compound	space group	functional	remark	result
orthorhombic Mo3WAu8	Imm2	PBEsol	-	unit cell volume 390.4 Å³; number of formula units Z 2; volume per atom 16.27 Å³
orthorhombic Be4CN4	Cmcm	PBE	-	unit cell volume (Z = 4) 232.6 Å³
ZnV4S8	F-43m	r2SCAN	-	unit cell volume (52 atoms) 930.8 Å³
trigonal ordered Si0.25Ge0.75	P3m1	PET-MAD-S 1.6 (machine-learned potential)	-	unit cell volume (8 atoms) 177.2 Å³; volume per atom 22.15 Å³
tetragonal FeGaAl	I4mm	PET-OMat-S (machine-learned potential)	-	unit cell volume (Z = 2) 78.04 Å³
cubic LaRhB	P213	r2SCAN	-	unit cell volume 213.8 Å³; number of atoms in the cell 12
Li2PtH4	I4/mmm	PBEsol	-	unit cell volume 127.5 Å³; number of atoms in the cell 14
tetragonal Ba3YIn2O4	P-42m	PBEsol	-	unit cell volume 894.8 Å³; number of formula units Z 4; volume per atom 22.37 Å³
Mg3HgTe4	Cmmm	PBEsol	-	unit cell volume 423.3 Å³; number of atoms in the cell 16
orthorhombic BaPbHfZrO6	Pmmm	PBE	-	unit cell volume 147.5 Å³; number of atoms in the cell 10; volume per atom 14.75 Å³
La3Y3Au4Zn2	I4/mmm	AM05	-	unit cell volume (24 atoms) 574.7 Å³; volume per atom 23.95 Å³
TlYTe2	R-3m	r²SCAN+rVV10	-	unit cell volume (hexagonal axes, Z = 3) 409.3 Å³
Zn5Se2Te3	I-4m2	PBEsol	-	unit cell volume 512.0 Å³; number of formula units Z 2; volume per atom 25.60 Å³
orthorhombic ScSI	Pmmn	LDA	-	unit cell volume 164.2 Å³; number of atoms in the cell 6
beta-GaS	-	HSE06+D3	-	unit cell volume (8 atoms) 175.8 Å³; volume per atom 21.97 Å³
AlB3As2P2	Fmm2	HISS	-	unit cell volume 463.1 Å³; number of atoms in the cell 32
orthorhombic ZrGeTe4	Cmc21	PBE	-	unit cell volume (Z = 4) 772.5 Å³
monoclinic PdAg4Sn	C2/m	r2SCAN	-	unit cell volume (12 atoms) 212.0 Å³
orthorhombic ThIrGe	Pnma	r2SCAN	-	unit cell volume 246.7 Å³; number of atoms in the cell 12; volume per atom 20.56 Å³
orthorhombic HfTaB4	Immm	r2SCAN	-	unit cell volume 113.5 Å³; number of formula units Z 2
orthorhombic Na2BaCdP2	Pmc21	r²SCAN+rVV10	-	unit cell volume (12 atoms) 295.9 Å³; volume per atom 24.66 Å³
tetragonal Ti3RuZn2	P4/mmm	MACE-MPA-0 (machine-learned potential)	-	unit cell volume 91.19 Å³; number of atoms in the cell 6
Ni3Se4	R-3m	rev-vdW-DF2	-	unit cell volume (hexagonal axes, 21 atoms) 360.3 Å³
tetragonal RbIrP	P4/nmm	vdW-DF3-opt2	-	unit cell volume (Z = 2) 168.4 Å³
rhombohedral AgInP2Se6	R3	r²SCAN+rVV10	-	unit cell volume (hexagonal axes) 735.6 Å³; number of atoms in the cell 30
trigonal PbMnMgF6	P312	PBEsol	-	unit cell volume (9 atoms) 131.2 Å³
trigonal RaIrPtSe6	P312	PET-MAD-S 1.6 (machine-learned potential)	doubtful: it relaxed to a cell whose proportions differ from the given one's by over 8%	unit cell volume (Z = 1) 264.0 Å³
tetragonal PtPd2Cu	P4/mmm	PET-MAD-S 1.6 (machine-learned potential)	-	unit cell volume 56.83 Å³; number of formula units Z 1; volume per atom 14.21 Å³
monoclinic MgAu2F8	P21/c	r²SCAN+rVV10	-	unit cell volume (22 atoms) 292.8 Å³
delta1-MoN	-	optB88-vdW	-	unit cell volume 20.59 Å³; number of formula units Z 1
cubic MnSn4	Im-3m	PBEsol	-	unit cell volume 245.2 Å³; number of formula units Z 2; volume per atom 24.52 Å³
orthorhombic Y2OsNiGe4	Amm2	HISS	-	unit cell volume (16 atoms) 292.3 Å³